Computed values

Calculations on rhombohedral Zr3Fe8Ga [R3m] with r²SCAN yield a distance to the convex hull of 57 meV per atom, a cohesive energy per atom of 4.94 eV/atom, an electronic DOS g(E_F) of 0.56 per eV per atom, an unenhanced Sommerfeld coefficient γ of 15.8 mJ/(mol K²) and a ρ of 7.63 g/cm3. With r²SCAN, we obtain for hexagonal Pd6In2Te [P-62m] a distance to the convex hull of 65 meV per atom, a cohesive energy per atom of 3.96 eV/atom, an electronic DOS g(E_F) of 0.22 per eV per atom, an unenhanced Sommerfeld coefficient γ of 4.77 mJ/(mol K²), a ρ of 10.6 g/cm3 and a ΔH_f (incl. SOC) of -0.434 eV/atom.